Calculated properties

Compound, Space group, Functional, Remark, Result
YCd2Al2, I4/mmm, DFT (LDA), -, unit-cell volume (Z = 2) 206.0 Å³; volume per atom 20.60 Å³
NbSSe, P3m1, rev-vdW-DF2, -, cell volume V (9 atoms) 184.1 Å³
ordered YSi0.5Ge0.5, Amm2, WC, -, conventional cell volume 173.2 Å³; number of atoms in the cell 8; volume per atom 21.65 Å³
Sr4Pd5Zn3, P-6m2, DFT-r2SCAN, -, volume of the unit cell 286.3 Å³; number of atoms in the cell 12
Ta2Nb2As3P5, P1, HISS, -, unit-cell volume (12 atoms) 196.6 Å³; volume per atom 16.38 Å³
ZrCuIn, P6_3mc, SevenNet-l3i5 (machine-learned potential), doubtful: it relaxed to a cell whose proportions differ from the given one's by over 8%, volume of the conventional unit cell 113.7 Å³; number of atoms in the cell 6; volume per atom 18.96 Å³
ordered KI0.75Cl0.25, Im-3m, DFT-r2SCAN, -, cell volume 589.1 Å³; number of atoms in the cell 16; volume per atom 36.82 Å³
SrTeF6, Pna2_1, DFT-r2SCAN, -, unit cell volume (Z = 4) 502.1 Å³; volume per atom 15.69 Å³
CsAuTe, Cmcm, DFT-r2SCAN, -, unit cell volume 519.1 Å³; number of formula units Z 4
SiC, P3m1, PET-MAD-S 1.6 (machine-learned potential), -, unit cell volume (8 atoms) 84.77 Å³
CaLa2Hg3, P4/mmm, AM05, -, unit cell volume (6 atoms) 160.0 Å³
HfTeH2, R3m, DFT-r2SCAN, -, conventional cell volume (hexagonal axes) 166.0 Å³; number of formula units Z 3
Tl2BaO4, Pnma, DFT-r2SCAN, -, conventional cell volume 433.4 Å³; number of formula units Z 4; volume per atom 15.48 Å³
HgTaS2, Pbcm, r²SCAN+rVV10, -, unit-cell volume 344.2 Å³; number of formula units Z 4; volume per atom 21.51 Å³
NbZn2, Fd-3m, optB88-vdW, -, unit-cell volume (24 atoms) 360.4 Å³
Ti6IrSb, Pm-3, DFT-HSE06, -, cell volume V (Z = 1) 131.7 Å³